Compound	Space group	System	Functional	Result	lab value
Zr2ON2	P1, No. 1	-	r2SCAN + spin-orbit coupling	valence-band spin-splitting energy 7 meV; valence-band spin-splitting coefficient α 0.07 eV Å; conduction band spin-splitting energy 0.00 meV	-
La6InSi2	Immm	-	DFT-r2SCAN	Drude plasma energy ħΩ_p 1.41 eV; vF,rms 1.81 ×10⁵ m/s; interconnect figure of merit ρλ 48.2 ×10⁻¹⁶ Ω m²; minimum plasma frequency 1.17 eV; maximum plasma energy ħω_p 1.59 eV; best-axis ρλ 39.7 ×10⁻¹⁶ Ω m²	-
Ba3Sc4O9 (barium scandium oxide)	R-3m, No. 166	substitutional nitrogen impurity at the oxygen site, 18h site at (0.16, 0.84, 0.78)	r2SCAN with HSE06 band edges	no-phonon line energy for electron trapping by the defect in charge state 0 3.03 eV	-
Fe2Se3S	Pm, No. 6	-	DFT-r2SCAN	maximum longitudinal piezoelectric coefficient e33* 0.11 C/m²; maximum d33 over all directions 0.4 pC/N; max. piezo charge constant d (shear mode) 0.9 pC/N; hydrostatic d coefficient magnitude 0.7 pC/N; longitudinal g_max 2.4 mV m/N; highest thickness coupling coefficient k_t² 0.0 %	-
InAl3As4 (indium aluminum arsenide)	P-43m, No. 215	hydrogen interstitial defect	DFT-HSE06	trap level Et − Ev (−1/+1) 1.04 eV; trap depth Ec − Et (−1/+1) 1.13 eV	-
rock-salt calcium sulfide	-	-	AM05	νTO(Γ) 223 cm^-1	zone-centre TO phonon = 229 cm⁻¹
Rb5Cl4I	C2/m, No. 12	(100) face, 20.5 Å thin film	DFT-HSE06	avg. NN distance rNN 3.285 angstrom; slab thickness between the outermost nuclei 19.78 angstrom; smallest interatomic separation 3.090 angstrom	-
Sr2MgHfS5	Cmc21	-	DFT-r2SCAN	Vzz(Mg) 2.27 ×10²¹ V/m²; (Vxx − Vyy)/Vzz at the Mg site 0.72; unsigned quadrupole coupling constant (QCC) of Mg 10.9 MHz; highest Mg NQR frequency 3.02 MHz; Vzz(Hf) -15.2 ×10²¹ V/m²; (Vxx − Vyy)/Vzz at the Hf site 0.64	-